A Mg interstitial in magnesium metaphosphate in C2/c, #15 (Δμ at the growth limit of lowest defect ΔHf) was studied in r2SCAN with HSE06 band edges (remark: further charges may be stable), where its formation energy in the +2 charge state with the Fermi level at the valence band maximum equals -4.51 eV, its formation energy in the +1 charge state with the Fermi level at the valence band maximum equals -0.03 eV and its formation energy in the 0 charge state with the Fermi level at the valence band maximum equals 3.88 eV. NaHCl2 in R-3m, #166 was studied in r2SCAN, where its size of the H NMR quadrupolar coupling CQ equals 0.041 MHz, its maximum hydrogen nuclear quadrupole resonance (NQR) frequency equals 0.030 MHz, its principal EFG component Vzz at the Cl site equals 13.1 ×10²¹ V/m², its chlorine electric field gradient (EFG) asymmetry parameter equals 0.00, its size of the Cl NMR quadrupolar coupling CQ equals 25.9 MHz and its maximum chlorine nuclear quadrupole resonance (NQR) frequency equals 13.0 MHz. ordered VCoSi0.25Ge0.75 in P-43m, #215 (8 GPa) was studied in PBEsol+DMFT, where its largest long-lived d-shell local moment in the paramagnetic state equals 0.000 Bohr magnetons and its maximum instantaneous local moment of a d shell equals 1.840 Bohr magnetons. Within r2SCAN with HSE06 band edges, a C-for-O substitution in H-type lanthanum pyrosilicate (Wyckoff 2i, at 0.3 0.9 0.98 in direct coordinates) (remark: further charges may be stable) is found to have a charge-state transition level (4+/3+) referenced to the VBM of 2.70 eV, a charge-state transition level (4+/3+) under the CBM of 4.14 eV, a charge-state transition level (3+/+) referenced to the VBM of 2.89 eV, a charge-state transition level (3+/+) under the CBM of 3.95 eV, a charge-state transition level (+/0) referenced to the VBM of 3.17 eV and a charge-state transition level (+/0) under the CBM of 3.67 eV. A (110) slab of CsFe2Se3 in Cmcm, #63 (Se termination above Cs) was studied in r2SCAN+rVV10, where its local magnetic moment of the topmost Fe atoms equals 3.20 Bohr magnetons. Interstitial In in Ca3In2As4 in Pnnm (in the growth that favours it most) was studied in r2SCAN+rVV10 with HSE06 band edges, where its defect formation energy at mid-gap equals 2.41 eV. Sr2AlIrO6 in Fm-3m, #225 was studied in r2SCAN, where its absorption cross section per unit volume of a small sphere in water from 400 to 700 nm equals 8.7 μm²/μm³ and its absorption cross section per unit volume of a small sphere in water from 700 to 1350 nm equals 22 μm²/μm³. Within r2SCAN with HSE06 band edges, a P-for-C substitution in 6H-carborundum in P6_3mc, #186 (2b site (1/3, 2/3, 0.71), under the growth conditions most favorable for the defect) (remark: further charges may be stable) is found to have a defect formation energy at mid-gap of 1.39 eV. Hf5MnRh4 in P4/mmm, #123 was studied in MACE-MPA-0 (machine-learned potential) (remark: without LO-TO splitting), where its highest phonon wavenumber at q = 0 (without LO–TO splitting) equals 203 1/cm. TlAcW2O8 in C2/c was studied in r2SCAN, where its hole effective mass mh* at 21° from the (001) normal equals 4.3 m₀, its hole effective mass along b equals 4.5 m₀ and its mh* along [10−1] equals 6.5 m₀. Within r2SCAN, ordered Mg0.75Hg0.25O in Pmn2_1, #31 (calculated at 300 K) is found to have a frequency at which the normalised accumulated lattice thermal conductivity for 100 nm crystallites reaches 50% of 172 1/cm and a frequency at which the normalised accumulated lattice thermal conductivity for 100 nm crystallites reaches 90% of 283 1/cm. Within rSCAN, Nb3Mn2Ag in P4/mmm, #123 is found to have a DOS near EF (about ±0.4 eV) of 0.692 states/eV per atom. Within r2SCAN, MgZnPtO4 in Imma, #74 is found to have a one-dimensional rms displacement of Mg atoms at 0 K of 0.048 angstrom, a one-dimensional rms displacement of Zn atoms at 0 K of 0.041 angstrom, a one-dimensional rms displacement of Pt atoms at 0 K of 0.025 angstrom and a one-dimensional rms displacement of O atoms at 0 K of 0.050 angstrom. Within r2SCAN, MgRuSb in P4/nmm, #129 is found to have an occupation n_4d per Ru atom of 7.8, a barycentre of the filled part of the Ru 4d band referenced to the Fermi energy of -2.40 eV, an occupation n_5s per Sb atom of 1.6, a barycentre of the filled part of the Sb 5s band referenced to the Fermi energy of -10.28 eV, an occupation n_5p per Sb atom of 3.8 and a barycentre of the filled part of the Sb 5p band referenced to the Fermi energy of -3.93 eV. The inner-shell 2p3/2 electrons of V atoms in TaVO5 in Pnma, #62 was studied in HSE06, where its binding energy EB (E_VBM = 0) equals 514.33 eV. Within r2SCAN+SOC, holes in BaLaAlO4 in P212121 is found to have a Seebeck coefficient S at T = 300 K and doping concentration 1e+18 cm⁻³ of 751 μV/K, a Seebeck coefficient S at T = 300 K and doping concentration 1e+19 cm⁻³ of 553 μV/K, a Seebeck coefficient S at T = 300 K and doping concentration 1e+20 cm⁻³ of 355 μV/K and a Seebeck coefficient S at T = 300 K and doping concentration 1e+21 cm⁻³ of 159 μV/K. Within r2SCAN+rVV10, CuGaBr4 in P-42c, #112 is found to have an E(VB) − E(VB−1) of 0.00 eV. Within r2SCAN, scandium orthovanadate in P2/c, #13 is found to have a principal EFG component Vzz at the Sc site of -3.81 ×10²¹ V/m², a scandium electric field gradient (EFG) asymmetry parameter of 0.37, a size of the Sc NMR quadrupolar coupling CQ of 20.3 MHz, a maximum scandium nuclear quadrupole resonance (NQR) frequency of 4.28 MHz, a principal EFG component Vzz at the V site of -6.53 ×10²¹ V/m² and a vanadium electric field gradient (EFG) asymmetry parameter of 0.18. Within r2SCAN+rVV10, Cs2NaSmI6 in Fm-3m, #225 is found to have a principal EFG component Vzz at the Cs site of 0.00 ×10²¹ V/m², a principal EFG component Vzz at the Na site of 0.00 ×10²¹ V/m², a principal EFG component Vzz at the Sm site of 0.00 ×10²¹ V/m², a principal EFG component Vzz at the I site of 11.4 ×10²¹ V/m², an iodine electric field gradient (EFG) asymmetry parameter of 0.00 and a size of the I NMR quadrupolar coupling CQ of 189 MHz. The inner-shell 3d electrons of Ru atoms in Heusler Ru2FeSi (reference: ruthenium, in space group 194) was studied in r2SCAN, where its core-level binding energy referenced to the Fermi level equals 279.47 eV, its XPS binding energy shift equals -0.53 eV, its initial-state shift equals -0.70 eV and its screening correction to the initial-state core-level shift equals 0.18 eV. Holes in AlTe in P63/mmc was studied in HSE06+SOC, where its Seebeck coefficient S at T = 900 K and doping concentration 1e+18 cm⁻³ equals 552 μV/K, its Seebeck coefficient S at T = 900 K and doping concentration 1e+19 cm⁻³ equals 355 μV/K and its Seebeck coefficient S at T = 900 K and doping concentration 1e+20 cm⁻³ equals 166 μV/K. La2Ni2GeAs in P-6m2, #187 was studied in r2SCAN, where its resistivity ρ at 300 K equals 47.6 μΩ-cm. Sr2BiSbO6 in C2/m, #12 was studied in HSE06, where its computed minimum direct band gap equals 4.00 eV, its computed band gap with SOC equals 2.86 eV and its computed minimum vertical band gap in the presence of SOC equals 3.72 eV. Within r2SCAN, Mg5Ta4O15 in P1, #1 is found to have an E_f of -3.06 eV/atom.